First-principles data

1. CuPtO$_2$ in Pmna, temperature: 300, mass of: Pt, mass: 106.4: Boltzmann equation in the hybrid HSE06, with Pt's mass set to 106.4 average fractional linewidth Γ/ω at room temperature from the HSE06 phonon BTE with a fictitious mass for one atomic species 0.52 %, κ$_C$/(κ$_P$ + κ$_C$) at room temperature (phonon BTE, HSE06, mass substitution on one element) 0.20 %, HSE06-BTE ratio of four-phonon to total scattering for heat-conducting modes at room temperature, with the mass of one atomic species altered 9.9 %, phonon mean free path at 50% cumulative lattice thermal conductivity at room temperature (BTE, HSE06, one element's mass changed) 212.8 nm